Within r2SCAN, monoclinic B1 Cu1 Pt3 (space group C2/m) is found to have a mean atoms-in-molecules (AIM) charge on Pt of -0.31 e, a mean atoms-in-molecules (AIM) charge on Cu of 0.40 e and a mean atoms-in-molecules (AIM) charge on B of 0.53 e.
the trigonal As2 Yb1 Zn2 (10-10) surface (space group P-3m1) (outermost layer a half-occupied layer of ZnAs, subsurface ZnAs and, on the other side, outermost layer a half-occupied layer of ZnAs, subsurface Yb) was studied in r2SCAN, where its mean surface energy γ equals 1.12 J/m² and its average tensile surface stress (τ11 + τ22)/2 equals 0.7 N/m.
Pt2TiGa (space group P63/mmc) was studied in r2SCAN, where its stiffness matrix element C11 equals 312 GPa, its stiffness matrix element C12 equals 160 GPa, its stiffness matrix element C13 equals 133 GPa, its stiffness matrix element C33 equals 324 GPa and its stiffness matrix element C44 equals 36.2 GPa.
trigonal C4 Cr1 Hf1 Si2 (space group P3m1) was studied in rMS-RPBEl (remark: doubtful: the gap is so narrow that the bands may be inverted), where its electron effective mass equals 0.16 m_0.